First-principles data

r²SCAN predicts that cubic CoNi$_3$Se$_4$ [P$\bar{4}$3m, No. 215] (-1.5% equibiaxial strain in (110)) has a density of states within about 0.2 eV of the Fermi level of 0.617 states/eV per atom, a spin polarisation near the Fermi level of 48.32 %, a largest spin moment on one atom of 1.650 μB, an orbital moment of the most magnetic element of 0.064 μB, an energy relative to the unstrained cell of 2.329 meV/atom and a mean in-plane stress, positive in tension of -1.347 GPa.
r²SCAN predicts that HfZr2N [C2] (+1% uniaxial strain along [100]) has a density of states within about 0.2 eV of the Fermi level of 0.452 states/eV per atom, an energy relative to the unstrained cell of 1.041 meV/atom and a uniaxial stress, positive in tension of 1.793 GPa.
HSE12s gives the (10-10) surface of Ti3Nb3Ge2Si [P-62m] (11.8 Å film) a density of states within about 0.2 eV of the Fermi level of 0.540 states/eV per atom.
r²SCAN gives tetragonal LaMgBi$_2$ [I4/mmm, No. 139] (remark: doubtful) a density of states within about 0.2 eV of the Fermi level of 0.430 states/eV per atom.
HSE gives B2 RhGa [Pm-3m] a density of states within about 0.2 eV of the Fermi level of 0.231 states/eV per atom and a mean Fermi velocity of 6.826 10⁵ m/s.
DFT-LDA gives trigonal TaWSe$_2$Te$_2$ [P3m1, No. 156] (-1% equibiaxial strain in (0001)) a density of states within about 0.2 eV of the Fermi level of 0.525 states/eV per atom.
r2SCAN+D3(BJ)+SOC predicts that Mo2Si3C5 [R3m] (-1% uniaxial strain along [0001]) has a density of states within about 0.2 eV of the Fermi level of 0.303 states/eV per atom.
r²SCAN predicts that trigonal Fe$_3$CoPdIr [P3m1, No. 156] has a density of states within about 0.2 eV of the Fermi level of 0.762 states/eV per atom, a spin polarisation near the Fermi level of -66.36 %, a largest spin moment on one atom of 3.123 μB and an orbital moment of the most magnetic element of 0.078 μB.
HISS predicts that SrAg4Zn [P-6m2] (+3% biaxial strain in the (0001) plane) has a density of states within about 0.2 eV of the Fermi level of 0.368 states/eV per atom, an energy relative to the unstrained cell of 9.019 meV/atom and a mean in-plane stress, positive in tension of 1.978 GPa.
WC predicts that cubic TiFe$_4$Ir [F$\bar{4}$3m, No. 216] (parallel spins) has a density of states within about 0.2 eV of the Fermi level of 1.243 states/eV per atom, a spin polarisation near the Fermi level of -5.80 % and a largest spin moment on one atom of 1.627 μB.
GGA-PBEsol gives rhombohedral BaVO$_2$ [R$\bar{3}$m, No. 166] (remark: not the ground state) a density of states within about 0.2 eV of the Fermi level of 1.226 states/eV per atom, a mean Fermi velocity of 1.232 10⁵ m/s, a spin polarisation near the Fermi level of 81.48 % and a largest spin moment on one atom of 1.845 μB.
GGA-PBEsol predicts that a slab cut parallel to the (101) plane of YNi$_2$Cu$_4$ (around 8 Å in thickness, indices relative to the ordered structure's axes, outermost Cu exchanged for Ag) has a density of states within about 0.2 eV of the Fermi level of 0.613 states/eV per atom.